Computed values

r2SCAN meta-GGA run on FePt4Zn3 (space group Pmma) finished: hull distance = 31 meV per atom, cohesive energy per atom = 4.50 eV atom⁻¹, density of states at the Fermi energy = 0.32 per eV per atom, γ_bare = 6.00 mJ/(mol K²), density = 15.13 g/cm^3, formation energy E_f calculated with spin–orbit coupling (SOC) = -0.500 eV atom⁻¹
r2SCAN meta-GGA run on Sc₄CoPt₂ (space group R-3m) finished: hull distance = 27 meV per atom, cohesive energy per atom = 5.51 eV atom⁻¹, density of states at the Fermi energy = 0.43 per eV per atom, γ_bare = 7.07 mJ/(mol K²), density = 7.87 g/cm^3, formation energy E_f calculated with spin–orbit coupling (SOC) = -0.911 eV atom⁻¹
r2SCAN+rVV10 run on As₂TeI (space group R-3m) finished: hull distance = 61 meV per atom, cohesive energy per atom = 2.55 eV atom⁻¹, density of states at the Fermi energy = 0.02 per eV per atom, γ_bare = 0.20 mJ/(mol K²), density = 5.64 g/cm^3, formation energy E_f calculated with spin–orbit coupling (SOC) = -0.028 eV atom⁻¹
r2SCAN meta-GGA run on Ni2CoSe4 (space group C2/m) finished: hull distance = 69 meV per atom, cohesive energy per atom = 3.76 eV atom⁻¹, density of states at the Fermi energy = 0.37 per eV per atom, γ_bare = 6.16 mJ/(mol K²), density = 7.00 g/cm^3
r2SCAN meta-GGA run on Hf2SnC (space group R3m) finished: hull distance = 18 meV per atom, cohesive energy per atom = 6.71 eV atom⁻¹, density of states at the Fermi energy = 0.32 per eV per atom, γ_bare = 3.04 mJ/(mol K²), density = 11.67 g/cm^3, formation energy E_f calculated with spin–orbit coupling (SOC) = -0.815 eV atom⁻¹; vs measured: Hf2SnC (P63/mmc): density = 11.8 g/cm³ (theoretical density from lattice parameters)
r2SCAN meta-GGA run on NaAm2S3 (space group Immm) finished: hull distance = 0.0 meV per atom, cohesive energy per atom = 4.45 eV atom⁻¹, density of states at the Fermi energy = 0.71 per eV per atom, γ_bare = 10.08 mJ/(mol K²), density = 6.99 g/cm^3, formation energy E_f calculated with spin–orbit coupling (SOC) = -2.046 eV atom⁻¹
r2SCAN meta-GGA run on CuZnP (space group R3m) finished: hull distance = 44 meV per atom, cohesive energy per atom = 3.08 eV atom⁻¹, density of states at the Fermi energy = 0.07 per eV per atom, γ_bare = 0.54 mJ/(mol K²), density = 5.51 g/cm^3
r2SCAN meta-GGA run on Fe₂Pd₅Pt₅ (space group C2/m) finished: hull distance = 6 meV per atom, cohesive energy per atom = 5.04 eV atom⁻¹, density of states at the Fermi energy = 0.70 per eV per atom, γ_bare = 19.8 mJ/(mol K²), density = 15.22 g/cm^3, formation energy E_f calculated with spin–orbit coupling (SOC) = -0.182 eV atom⁻¹
r2SCAN meta-GGA run on Ta₂Nb₈Rh (space group C2/m) finished: hull distance = 40 meV per atom, cohesive energy per atom = 6.72 eV atom⁻¹, density of states at the Fermi energy = 0.96 per eV per atom, γ_bare = 24.9 mJ/(mol K²), density = 10.39 g/cm^3, formation energy E_f calculated with spin–orbit coupling (SOC) = -0.102 eV atom⁻¹
r2SCAN meta-GGA run on Ti₃TaZn₂ (space group Pmmm) finished: hull distance = 36 meV per atom, cohesive energy per atom = 4.30 eV atom⁻¹, density of states at the Fermi energy = 0.74 per eV per atom, γ_bare = 10.50 mJ/(mol K²), density = 7.80 g/cm^3, formation energy E_f calculated with spin–orbit coupling (SOC) = -0.147 eV atom⁻¹
r2SCAN meta-GGA run on Pd₃Au (space group Imm2) finished: hull distance = 42 meV per atom, cohesive energy per atom = 3.94 eV atom⁻¹, density of states at the Fermi energy = 1.06 per eV per atom, γ_bare = 10.04 mJ/(mol K²), density = 13.7 g/cm^3, formation energy E_f calculated with spin–orbit coupling (SOC) = -0.021 eV atom⁻¹
r2SCAN meta-GGA run on LaAuGe₃ (space group I4mm) finished: hull distance = 102 meV per atom, cohesive energy per atom = 4.28 eV atom⁻¹, density of states at the Fermi energy = 0.41 per eV per atom, γ_bare = 4.80 mJ/(mol K²), density = 8.63 g/cm^3, formation energy E_f calculated with spin–orbit coupling (SOC) = -0.496 eV atom⁻¹
r2SCAN meta-GGA run on TaRu5 (space group P-62m) finished: hull distance = 75 meV per atom, cohesive energy per atom = 6.68 eV atom⁻¹, density of states at the Fermi energy = 1.07 per eV per atom, γ_bare = 15.12 mJ/(mol K²), density = 13.38 g/cm^3, formation energy E_f calculated with spin–orbit coupling (SOC) = -0.108 eV atom⁻¹
r2SCAN meta-GGA run on La₃Sn₂Ge₂ (space group Immm) finished: hull distance = 78 meV per atom, cohesive energy per atom = 4.53 eV atom⁻¹, density of states at the Fermi energy = 0.46 per eV per atom, γ_bare = 7.56 mJ/(mol K²), density = 6.63 g/cm^3, formation energy E_f calculated with spin–orbit coupling (SOC) = -0.810 eV atom⁻¹
r2SCAN meta-GGA run on Co₃Pt₅ (space group Cmmm) finished: hull distance = 16 meV per atom, cohesive energy per atom = 5.46 eV atom⁻¹, density of states at the Fermi energy = 0.62 per eV per atom, γ_bare = 11.76 mJ/(mol K²), density = 17.07 g/cm^3, formation energy E_f calculated with spin–orbit coupling (SOC) = -0.108 eV atom⁻¹
r2SCAN meta-GGA run on LaPt5Si3 (space group Cmcm) finished: hull distance = 67 meV per atom, cohesive energy per atom = 6.12 eV atom⁻¹, density of states at the Fermi energy = 0.30 per eV per atom, γ_bare = 6.39 mJ/(mol K²), density = 12.75 g/cm^3, formation energy E_f calculated with spin–orbit coupling (SOC) = -0.941 eV atom⁻¹
r2SCAN meta-GGA run on Y₃IrCu₂Al₃ (space group P-62m) finished: hull distance = 38 meV per atom, cohesive energy per atom = 4.86 eV atom⁻¹, density of states at the Fermi energy = 0.91 per eV per atom, γ_bare = 19.35 mJ/(mol K²), density = 6.38 g/cm^3, formation energy E_f calculated with spin–orbit coupling (SOC) = -0.629 eV atom⁻¹
r2SCAN meta-GGA run on La₃CuAl₃Ge₂ (space group P-62m) finished: hull distance = 66 meV per atom, cohesive energy per atom = 4.46 eV atom⁻¹, density of states at the Fermi energy = 0.48 per eV per atom, γ_bare = 10.08 mJ/(mol K²), density = 5.75 g/cm^3
r2SCAN+rVV10 run on PdMo6Te6 (space group C2) finished: hull distance = 16 meV per atom, cohesive energy per atom = 4.51 eV atom⁻¹, density of states at the Fermi energy = 0.49 per eV per atom, γ_bare = 14.9 mJ/(mol K²), density = 7.50 g/cm^3, formation energy E_f calculated with spin–orbit coupling (SOC) = -0.236 eV atom⁻¹
r2SCAN meta-GGA run on Hf2S (space group P63/mmc) finished: hull distance = 0.0 meV per atom, cohesive energy per atom = 6.40 eV atom⁻¹, density of states at the Fermi energy = 0.37 per eV per atom, γ_bare = 2.61 mJ/(mol K²), density = 11.11 g/cm^3, formation energy E_f calculated with spin–orbit coupling (SOC) = -1.170 eV atom⁻¹; vs measured: density = 11 g/cm³ (x-ray)
r2SCAN meta-GGA run on ScRh₄ZnIn₂ (space group P4/mmm) finished: hull distance = 0.0 meV per atom, cohesive energy per atom = 4.74 eV atom⁻¹, density of states at the Fermi energy = 0.17 per eV per atom, γ_bare = 3.28 mJ/(mol K²), density = 10 g/cm^3
r2SCAN meta-GGA run on Ti₆CN₂ (space group P4₂/mnm) finished: hull distance = 0.0 meV per atom, cohesive energy per atom = 6.26 eV atom⁻¹, density of states at the Fermi energy = 0.47 per eV per atom, γ_bare = 9.99 mJ/(mol K²), density = 4.82 g/cm^3
r2SCAN meta-GGA run on BaPd2PtGa4 (space group R-3m) finished: hull distance = 108 meV per atom, cohesive energy per atom = 4.03 eV atom⁻¹, density of states at the Fermi energy = 0.32 per eV per atom, γ_bare = 6.00 mJ/(mol K²), density = 8.69 g/cm^3, formation energy E_f calculated with spin–orbit coupling (SOC) = -0.612 eV atom⁻¹
r2SCAN meta-GGA run on ScPt₂ (space group Pnma) finished: hull distance = 35 meV per atom, cohesive energy per atom = 6.31 eV atom⁻¹, density of states at the Fermi energy = 0.34 per eV per atom, γ_bare = 2.40 mJ/(mol K²), density = 14.68 g/cm^3, formation energy E_f calculated with spin–orbit coupling (SOC) = -1.144 eV atom⁻¹
r2SCAN meta-GGA run on Y₅RhIn₂ (space group Pbam) finished: hull distance = 36 meV per atom, cohesive energy per atom = 4.45 eV atom⁻¹, density of states at the Fermi energy = 0.67 per eV per atom, γ_bare = 12.56 mJ/(mol K²), density = 5.92 g/cm^3
r2SCAN meta-GGA run on Y2MgSnN (space group P4/mmm) finished: hull distance = 126 meV per atom, cohesive energy per atom = 4.66 eV atom⁻¹, density of states at the Fermi energy = 0.39 per eV per atom, γ_bare = 4.55 mJ/(mol K²), density = 5.47 g/cm^3, formation energy E_f calculated with spin–orbit coupling (SOC) = -1.065 eV atom⁻¹
r2SCAN meta-GGA run on CaTaNb2O8 (space group Cmmm) finished: hull distance = 83 meV per atom, cohesive energy per atom = 6.82 eV atom⁻¹, density of states at the Fermi energy = 0.03 per eV per atom, γ_bare = 0.8 mJ/(mol K²), density = 5.97 g/cm^3, formation energy E_f calculated with spin–orbit coupling (SOC) = -3.021 eV atom⁻¹
r2SCAN meta-GGA run on Mg₄PdSn₃ (space group P4/mmm) finished: hull distance = 113 meV per atom, cohesive energy per atom = 2.83 eV atom⁻¹, density of states at the Fermi energy = 0.32 per eV per atom, γ_bare = 6.08 mJ/(mol K²), density = 5.44 g/cm^3, formation energy E_f calculated with spin–orbit coupling (SOC) = -0.237 eV atom⁻¹
r2SCAN meta-GGA run on Y₅CuGa₄ (space group P4/mmm) finished: hull distance = 99 meV per atom, cohesive energy per atom = 4.15 eV atom⁻¹, density of states at the Fermi energy = 0.59 per eV per atom, γ_bare = 13.9 mJ/(mol K²), density = 5.85 g/cm^3
r2SCAN meta-GGA run on Ca2Mg3Au2In (space group Cm) finished: hull distance = 27 meV per atom, cohesive energy per atom = 2.90 eV atom⁻¹, density of states at the Fermi energy = 0.46 per eV per atom, γ_bare = 8.64 mJ/(mol K²), density = 5.80 g/cm^3, formation energy E_f calculated with spin–orbit coupling (SOC) = -0.594 eV atom⁻¹
r2SCAN meta-GGA run on BaIn₆Ge₂ (space group P4/mmm) finished: hull distance = 108 meV per atom, cohesive energy per atom = 2.87 eV atom⁻¹, density of states at the Fermi energy = 0.48 per eV per atom, γ_bare = 10.08 mJ/(mol K²), density = 6.67 g/cm^3
r2SCAN meta-GGA run on Sc₂Hf₂Zr (space group R-3m) finished: hull distance = 96 meV per atom, cohesive energy per atom = 5.21 eV atom⁻¹, density of states at the Fermi energy = 1.26 per eV per atom, γ_bare = 14.90 mJ/(mol K²), density = 7.63 g/cm^3, formation energy E_f calculated with spin–orbit coupling (SOC) = 0.082 eV atom⁻¹